W4S7Se (P3m1) / GFN1-xTB (tight binding) / unit cell volume (12 atoms) 207.0 Å³ / volume per atom 17.25 Å³